Computed values

Pt2MgAcLi [No. 119] | DFT (r2SCAN) | mean Bader basin volume (Li) 3.5 Å³ | mean Bader basin volume (Ac) 24.5 Å³ | mean Bader basin volume (Mg) 7.1 Å³ | mean Bader basin volume (Pt) 35.3 Å³